Simulation summary

GaScN2 (#156); DFT-PBEsol; cell volume V 51.15 Å³; number of formula units Z 1